First-principles data

formula, symmetry, functional, remark, magnetic moment [μB per formula unit]
monoclinic NbBiO4, "C2/c, No. 15", r2SCAN+rVV10, -, 0.00
Fe3Si2, C2/m, DFT-r2SCAN, -, 0.00
monoclinic CrGaO3, "C2/m, No. 12", r2SCAN+U, -, 0.00
Sr2HfFeO6, Fm-3m, DFT-HSE06, other calculations of this phase find no net moment, 2.0
rhombohedral MoMg3O6, "R3, No. 146", r2SCAN+rVV10, -, 0.00
trigonal VNbCs2Br6, "P-3m1, No. 164", r2SCAN+rVV10, -, 6.0
Rb3ReO5, P3121, r2SCAN0, -, 0.00
hexagonal Mn10Si3Sb3, "P-62m, No. 189", DFT-r2SCAN, -, 30.38